Simulation summary

When NiV3P2 in Pm, No. 6 is calculated with r²SCAN, the energy above hull is 17 meV/atom, the cohesive energy is 5.08 eV/atom, the states at Fermi level is 0.64 per eV per atom, the unenhanced Sommerfeld coefficient is 9.06 mJ/(mol K²) and the density is 6.29 g/cm³.

We ran r²SCAN on InPd2RhBa8 in P2/m, No. 10 and found that its energy above hull is 68 meV/atom, its cohesive energy is 3.03 eV/atom, its states at Fermi level is 0.56 per eV per atom, its unenhanced Sommerfeld coefficient is 16.0 mJ/(mol K²) and its density is 4.49 g/cm³.

We ran r²SCAN on Rh2RuCoLa8 in P2/m, No. 10 and found that its energy above hull is 51 meV/atom, its cohesive energy is 4.81 eV/atom, its states at Fermi level is 0.77 per eV per atom, its unenhanced Sommerfeld coefficient is 21.8 mJ/(mol K²) and its density is 6.37 g/cm³.

When Ga6Sc5Y in Immm, No. 71 is calculated with r²SCAN, the energy above hull is 77 meV/atom, the cohesive energy is 4.06 eV/atom, the states at Fermi level is 0.43 per eV per atom, the unenhanced Sommerfeld coefficient is 12.1 mJ/(mol K²) and the density is 5.25 g/cm³.